Calculated properties

Within r2SCAN, a free-standing 2D crystal of Sb4SSeTe4 (uniaxial strain of -1% parallel to the shortest primitive vector) is found to have an in-plane strain perpendicular to the loading direction of 0.468 %.